Simulation summary

| Compound | Symmetry | Case | Theory | Remark | Result |
|---|---|---|---|---|---|
| Cu2ScInO4 | P-3m1 | point defect Cu_{Sc} | HSE06 | further charges may be stable | transition level above valence band (0/-1) 0.19 eV; transition level below conduction band (0/-1) 1.92 eV |
| MgGeTeO6 | P-31c | Mg on Ge's site | r2SCAN with HSE06 band edges | - | transition level above valence band (-1/-2) 2.44 eV; transition level below conduction band (-1/-2) 2.28 eV |